Calculations on Al2La3Sr (Pmc2_1, no. 26) with r2SCAN meta-GGA yield an elastic constant (C11) of 67.5 GPa, an elastic constant (C12) of 29.0 GPa, an elastic constant (C13) of 22.4 GPa, an elastic constant (C22) of 52.0 GPa, an elastic constant (C23) of 24.6 GPa and an elastic constant (C33) of 55.3 GPa. Calculations on MnZnAg2O4 (P2/m, no. 10) with r2SCAN+U yield an elastic constant (C46) of 0.1 GPa. Calculations on Cu10Te4S13 (Cm, no. 8) with r2SCAN meta-GGA yield an elastic constant (C46) of -1.8 GPa. With r2SCAN+rVV10, we obtain for AgMnIn2Se4 (Fmm2) an elastic constant (C11) of 57.5 GPa, an elastic constant (C12) of 37.9 GPa, an elastic constant (C13) of 30.8 GPa, an elastic constant (C22) of 103 GPa, an elastic constant (C23) of 54.1 GPa and an elastic constant (C33) of 41.0 GPa. With r2SCAN+U, we obtain for Ca2BiMnO6 (P21/m) an elastic constant (C44) of 80.5 GPa, an elastic constant (C55) of 54.5 GPa, an elastic constant (C66) of 63.6 GPa, an elastic constant (C15) of 28.9 GPa, an elastic constant (C25) of -3.0 GPa and an elastic constant (C35) of 23.5 GPa. Calculations on Sn2MgSc (P4/mmm, no. 123) with r2SCAN meta-GGA yield an elastic constant (C11) of 75.0 GPa, an elastic constant (C12) of 66.9 GPa, an elastic constant (C13) of 45.9 GPa, an elastic constant (C33) of 114 GPa, an elastic constant (C44) of 14.2 GPa and an elastic constant (C66) of 33.4 GPa. With r2SCAN meta-GGA, we obtain for ZnNb4C2P (P-6m2, no. 187) an elastic constant (C11) of 358 GPa, an elastic constant (C12) of 101 GPa, an elastic constant (C13) of 120 GPa, an elastic constant (C33) of 293 GPa and an elastic constant (C44) of 135 GPa. With r2SCAN meta-GGA, we obtain for V7Ir (I4/mmm) an elastic constant (C11) of 312 GPa, an elastic constant (C12) of 201 GPa, an elastic constant (C13) of 161 GPa, an elastic constant (C33) of 354 GPa, an elastic constant (C44) of 54.6 GPa and an elastic constant (C66) of 115 GPa. Calculations on TaHf4C5 (I4/m, no. 87) with r2SCAN meta-GGA yield an elastic constant (C11) of 561 GPa, an elastic constant (C12) of 123 GPa, an elastic constant (C13) of 115 GPa, an elastic constant (C33) of 563 GPa, an elastic constant (C44) of 202 GPa and an elastic constant (C66) of 211 GPa. With r2SCAN meta-GGA, we obtain for Y2SeF4 (R-3m, no. 166) an elastic constant (C11) of 204 GPa, an elastic constant (C12) of 116 GPa, an elastic constant (C13) of 52.0 GPa, an elastic constant (C33) of 207 GPa, an elastic constant (C44) of 46.8 GPa and an elastic constant (C14) of 14.2 GPa. With r2SCAN meta-GGA, we obtain for MnTi3N (Cmcm, no. 63) an elastic constant (C11) of 294 GPa, an elastic constant (C12) of 86.0 GPa, an elastic constant (C13) of 58.9 GPa, an elastic constant (C22) of 216 GPa, an elastic constant (C23) of 82.5 GPa and an elastic constant (C33) of 232 GPa. With r2SCAN+rVV10, we obtain for HgBiN (C2/m, no. 12) an elastic constant (C44) of 1.9 GPa, an elastic constant (C55) of 3.6 GPa, an elastic constant (C66) of 7.8 GPa, an elastic constant (C15) of 0.8 GPa, an elastic constant (C25) of 0.1 GPa and an elastic constant (C35) of 0.3 GPa. With r2SCAN meta-GGA, we obtain for NdOs4Sb12 (Im-3) an elastic constant (C11) of 223 GPa, an elastic constant (C12) of 53.5 GPa and an elastic constant (C44) of 47.8 GPa. Calculations on IrTeSe2 (P1) with r2SCAN meta-GGA yield an elastic constant (C24) of 1.6 GPa, an elastic constant (C25) of 1.3 GPa, an elastic constant (C26) of 13.7 GPa, an elastic constant (C34) of -0.3 GPa, an elastic constant (C35) of -0.3 GPa and an elastic constant (C36) of -4.1 GPa. Calculations on MoCuO3F2 (P2_1/m, no. 11) with r2SCAN meta-GGA yield an elastic constant (C46) of -10.8 GPa. With r2SCAN meta-GGA, we obtain for dicalcium uranate (Ca2UO5) (P2_1/c, no. 14) an elastic constant (C11) of 158 GPa, an elastic constant (C12) of 62.5 GPa, an elastic constant (C13) of 55.3 GPa, an elastic constant (C22) of 174 GPa, an elastic constant (C23) of 68.1 GPa and an elastic constant (C33) of 196 GPa.